We ran r2SCAN on double perovskite Sr2CuWO6 and found that its site-averaged Cu spin moment (incl. induced contributions) is 0.95 Bohr magnetons.